First-principles data

K2TaNbO6 in Fm-3m was studied in PBEsol, where its Debye temperature derived from elastic moduli equals 650.4 K.
Cs5F4I in C2/m was studied in PBEsol, where its Debye temperature derived from elastic moduli equals 128.8 K.
Within PBEsol, CsLi2P in Pmmn is found to have a Debye temperature derived from elastic moduli of 234.5 K.
In2GaBP4 in I-42m was studied in r²SCAN, where its Debye temperature derived from elastic moduli equals 414.7 K.
Within PBEsol, Ba4HfGe3O12 in P4/mmm is found to have a Debye temperature derived from elastic moduli of 547.0 K.
Within LDA, NaScTe2 in P-3m1 is found to have a Debye temperature derived from elastic moduli of 242.2 K.
Within r²SCAN, Li3Ta2NbCo3Al3 in Imm2 is found to have a Debye temperature derived from elastic moduli of 523.4 K.
Ti2Ta2C3 in C2/m was studied in PBEsol, where its Debye temperature derived from elastic moduli equals 564.0 K.